First-principles data

| Compound | Symmetry | Method | Unit cell volume [Å³] | Number of atoms in the cell | Volume per atom [Å³] |
|---|---|---|---|---|---|
| Sc3CBi | #63 | r²SCAN | 395.4 | 20 | 19.77 |